Computed values

Li replacing Ca in rhombohedral Ba2CaC6O6N6 [R-3] (equilibrated with the crystal's decomposition phases) was studied in r²SCAN with HSE06 band edges (remark: further charges may be stable), where its formation energy with Fermi level at valence band top (charge 0) equals 2.97 eV and its formation energy with Fermi level at valence band top (charge -1) equals 4.13 eV.
A missing Cd atom in tetragonal KCdSb (potassium cadmium antimonide) [P4/nmm] (at the defect's most favorable μ limit) was studied in r²SCAN+rVV10 with HSE06 band edges, where its formation energy with Fermi level at valence band top (charge 0) equals 1.32 eV, its formation energy with Fermi level at valence band top (charge -1) equals 1.35 eV and its formation energy with Fermi level at valence band top (charge -2) equals 1.47 eV.
Within r²SCAN with HSE06 band edges, antisite S on the Sb sublattice in monoclinic AgSbS2 [C2/c] (at the defect's most favorable μ limit) is found to have a formation energy with Fermi level at valence band top (charge +1) of 0.30 eV, a formation energy with Fermi level at valence band top (charge 0) of 1.08 eV and a formation energy with Fermi level at valence band top (charge -1) of 1.93 eV.
P replacing Si in orthorhombic CsSmSiS4 [P212121] (at the defect's most favorable μ limit) was studied in r²SCAN+rVV10 with HSE06 band edges, where its formation energy with Fermi level at valence band top (charge +1) equals -1.66 eV, its formation energy with Fermi level at valence band top (charge 0) equals 1.29 eV and its formation energy with Fermi level at valence band top (charge -1) equals 3.83 eV.
Sn replacing Sb in AlSb (aluminum antimonide) (at the defect's most favorable μ limit) was studied in r²SCAN+rVV10 with HSE06 band edges (remark: further charges may be stable), where its formation energy with Fermi level at valence band top (charge +1) equals 1.18 eV, its formation energy with Fermi level at valence band top (charge 0) equals 1.03 eV and its formation energy with Fermi level at valence band top (charge -1) equals 1.32 eV.
Within r²SCAN with HSE06 band edges, interstitial H in La(CN2)Cl [P21/m] (in the growth that favours it most) is found to have a formation energy with Fermi level at valence band top (charge +1) of -0.61 eV, a formation energy with Fermi level at valence band top (charge 0) of 2.64 eV and a formation energy with Fermi level at valence band top (charge -1) of 5.35 eV.
Interstitial H in monoclinic CsGaSe3 (cesium gallium selenide) [P21/c] (at the defect's most favorable μ limit) was studied in r²SCAN+rVV10 with HSE06 band edges, where its formation energy with Fermi level at valence band top (charge +1) equals 0.69 eV, its formation energy with Fermi level at valence band top (charge 0) equals 1.36 eV and its formation energy with Fermi level at valence band top (charge -1) equals 2.47 eV.
Co on Zn's site in Sr2ZnPdO5 [Cmc21] (in equilibrium with the phases into which the crystal would decompose) was studied in r²SCAN with HSE06 band edges (remark: further charges may be stable), where its formation energy with Fermi level at valence band top (charge +1) equals -0.80 eV.
Within r²SCAN+rVV10 with HSE06 band edges, interstitial H in monoclinic Cu2HgSiTe3Se [Cm] (at the defect's most favorable μ limit) is found to have a formation energy with Fermi level at valence band top (charge +1) of 1.29 eV and a formation energy with Fermi level at valence band top (charge -1) of 2.04 eV.
Within r²SCAN with HSE06 band edges, interstitial K in orthorhombic KNb3O8 (potassium niobium oxide) [Cmcm] (at the defect's most favorable μ limit) (remark: further charges may be stable) is found to have a formation energy with Fermi level at valence band top (charge +1) of -2.95 eV.
Within r²SCAN+rVV10 with HSE06 band edges, interstitial Rb in tetragonal Rb2CdCl4 (rubidium cadmium chloride) [I4/mmm] (at the defect's most favorable μ limit) (remark: further charges may be stable) is found to have a formation energy with Fermi level at valence band top (charge +1) of -2.24 eV.
Within r²SCAN with HSE06 band edges, Zr replacing Sc in orthorhombic YScO3 (yttrium scandium oxide) [Ibca] (8c position, (x, y, z) = (0.46, 0, 0.25), growth chemical potentials minimizing the defect's E_form) is found to have a formation energy with Fermi level at valence band top (charge +1) of -4.41 eV, a formation energy with Fermi level at valence band top (charge -1) of 5.49 eV, a formation energy with Fermi level at valence band top (charge -2) of 10.81 eV and a formation energy with Fermi level at valence band top (charge -3) of 16.33 eV.
Within r²SCAN+rVV10 with HSE06 band edges, O on Te's site in GaGeTe [R-3m] (in the growth that favours it most) is found to have a formation energy with Fermi level at valence band top (charge 0) of 1.27 eV, a formation energy with Fermi level at valence band top (charge -1) of 2.38 eV and a formation energy with Fermi level at valence band top (charge -2) of 3.23 eV.
Within r²SCAN+rVV10 with HSE06 band edges, F on O's site in PdSeO3 [P21/m] (site 4f at 0.3 0.54 0.29, in equilibrium with the phases into which the crystal would decompose) is found to have a formation energy with Fermi level at valence band top (charge +1) of 0.03 eV, a formation energy with Fermi level at valence band top (charge 0) of 1.22 eV and a formation energy with Fermi level at valence band top (charge -1) of 2.56 eV.
S vacancy in PbS [Cmcm] (in the growth that favours it most) was studied in r²SCAN+rVV10 with HSE06 band edges (remark: further charges may be stable), where its formation energy with Fermi level at valence band top (charge +2) equals -1.00 eV, its formation energy with Fermi level at valence band top (charge +1) equals -0.05 eV and its formation energy with Fermi level at valence band top (charge 0) equals 0.95 eV.
Within r²SCAN with HSE06 band edges, Si on In's site in Ca3In2Si3O12 [Ia-3d] (in the growth that favours it most) (remark: further charges may be stable) is found to have a formation energy with Fermi level at valence band top (charge +1) of -2.06 eV and a formation energy with Fermi level at valence band top (charge -1) of 9.46 eV.